Simulation summary

formula	space group	theory	unit-cell volume (hexagonal axes, 24 atoms) [Å³]
Pb₃HgS₂Se₂	R3m	DFT (r2SCAN)	821.7